Simulation summary

Task: estimate the r²SCAN result for LaRhZn (Pnma, No. 62).
Answer: net moment per formula unit 0.00 μB

Task: estimate the GGA-PBEsol result for MnFe3 (P4/mmm) (remark: other calculations of this phase find no net moment).
Answer: magnetic moment per formula unit 7.19 μB

Q: What does r²SCAN give for Gd₃Mg₂Au₃Al (Amm2, No. 38)?
A: The net magnetic moment is 0.00 μB per formula unit.

Q: What does r²SCAN give for Sc₂Fe₂C₃ (C2/m, No. 12)?
A: The net magnetic moment is 0.00 μB/formula unit.

Task: estimate the r²SCAN result for InZr2SiN5 (Pnma).
Answer: magnetic moment per formula unit 0.00 μB

Task: estimate the r²SCAN+U result for Ni₈CrGe₇Te₈O₄₈ (P312, No. 149) (remark: the magnetic order is undecided).
Answer: magnetic moment 6.00 μB per formula unit

Q: What does r²SCAN give for BaZr₂SnS₆ (Pmn2₁, No. 31)?
A: The total spin moment is 0.00 μB per formula unit.

Task: estimate the HSE06+D3 result for NaMgSb (Pnma).
Answer: magnetic moment 0.00 μB per formula unit

Q: What does r²SCAN give for Lu₂RuO₆ (I4/mmm, No. 139) (remark: the magnetic order is undecided)?
A: The total spin moment per formula unit is 0.00 μB.

Task: estimate the r²SCAN result for Li₂HfF₆ (P-31m, No. 162).
Answer: total spin moment 0.00 μB per formula unit

Q: What does optPBE-vdW give for CrSiTe₃ (R-3, No. 148)?
A: The total magnetic moment is 3.0 μB per formula unit.

Task: estimate the r²SCAN+D3(BJ)-ATM result for NaReF₆ (Fm-3m, No. 225) (remark: other calculations of this phase find no net moment).
Answer: magnetic moment 2.0 μB/formula unit

Task: estimate the r²SCAN+rVV10 result for Na₄PtO₂(OH)₂ (Cmmm, No. 65).
Answer: net magnetic moment 0.00 μB per formula unit

Q: What does r²SCAN give for Nb₄FeP (I422, No. 97)?
A: The total spin moment per formula unit is 0.00 μB.

Q: What does r²SCAN give for Hf₂HgSe (P6₃/mmc, No. 194)?
A: The net magnetic moment is 0.00 μB per formula unit.

Q: What does r²SCAN+U give for CuNiMnO₄ (Imma, No. 74)?
A: The total magnetic moment is 4.00 μB per formula unit.